{"compound": "L10 NiFe", "space_group": "P4/mmm, tetragonal", "method": "LDA", "net moment per formula unit [μB]": 2.96}
{"compound": "Ti2CrN", "space_group": "R-3m", "method": "r²SCAN", "remark": "another spin order may be lower", "total spin moment per formula unit [μB]": 2.00}
{"compound": "Ba3CrSn2O9", "space_group": "C2/m", "method": "r2SCAN+U", "net moment [μB/formula unit]": 0.00}
{"compound": "orthorhombic CrNi2Ir", "space_group": "Pnma, orthorhombic", "method": "r²SCAN", "magnetic moment [μB per formula unit]": 1.07}
{"compound": "Zr2Ni3Si", "space_group": "P63/mmc", "method": "r²SCAN", "net moment [μB/formula unit]": 0.00}
{"compound": "AlH3", "space_group": "Pm-3m", "method": "r²SCAN", "net magnetic moment [μB/formula unit]": 0.00}
{"compound": "Tl2VCS", "space_group": "P-6m2", "method": "PBEsol", "remark": "another spin order may be lower", "total spin moment [μB per formula unit]": 0.82}
{"compound": "orthorhombic K2AgSb", "space_group": "Cmcm, orthorhombic", "method": "PBE", "total spin moment [μB per formula unit]": 0.00}
{"compound": "rhombohedral Fe3Co3Si2", "space_group": "R3m, rhombohedral", "method": "r²SCAN", "magnetic moment [μB/formula unit]": 11.00}
{"compound": "monoclinic CaP2SO9", "space_group": "P21, monoclinic", "method": "r²SCAN", "total moment μ_tot [μB per formula unit]": 0.00}
{"compound": "wolframite-type MnMoO4", "space_group": "P2/c", "method": "r2SCAN+U", "magnetic moment [μB/formula unit]": 0.00}
{"compound": "monoclinic Cu(OH)F (copper hydroxyfluoride)", "space_group": "P21, monoclinic", "method": "r²SCAN", "magnetic moment [μB/formula unit]": 0.00}
{"compound": "rhombohedral Ga3Se", "space_group": "R-3m, rhombohedral", "method": "r2SCAN+rVV10", "total magnetic moment per formula unit [μ_B]": 0.00}
{"compound": "triclinic VRhMn2Se8", "space_group": "P-1, triclinic", "method": "LDA", "remark": "another spin order may be lower", "total spin moment [μB/formula unit]": 6.41}
{"compound": "GaPO4", "space_group": "Cc", "method": "r²SCAN", "total magnetic moment per formula unit [μB]": 0.00}
{"compound": "tetragonal CeTaSbO", "space_group": "P4/nmm, tetragonal", "method": "PBEsol+U", "remark": "another spin order may be lower", "net magnetic moment [μB per formula unit]": 0.67}
{"compound": "monoclinic K2MnCr2Se6", "space_group": "C2/m, monoclinic", "method": "r2SCAN+rVV10", "magnetic moment per formula unit [μB]": 9.00}
{"compound": "rhombohedral Cu4MnFe3O8", "space_group": "R-3m, rhombohedral", "method": "PBE+U", "remark": "another spin order may be lower", "total spin moment per formula unit [μB]": 1.01}
{"compound": "tetragonal Al2SbAs", "space_group": "P-4m2, tetragonal", "method": "r2SCAN+rVV10", "total magnetic moment per formula unit [μB]": 0.00}
{"compound": "triclinic Ga9As8N", "space_group": "P1, triclinic", "method": "r²SCAN", "magnetic moment per formula unit [μB]": 0.00}
{"compound": "orthorhombic RuNi5", "space_group": "Pmmn, orthorhombic", "method": "HSE06", "total magnetic moment [μB/formula unit]": 6.27}
{"compound": "tetragonal Sr2ZrOsO6", "space_group": "P4/mmm, tetragonal", "method": "PBEsol", "magnetic moment per formula unit [μB]": 0.30}
{"compound": "monoclinic CuO", "space_group": "C2/c", "method": "LAK", "remark": "in its own antiferromagnetic order", "magnetic moment [μB per formula unit]": 0.00}
{"compound": "tetragonal CePdGa6", "space_group": "P4/mmm, tetragonal", "method": "WC", "magnetic moment [μB per formula unit]": 0.71}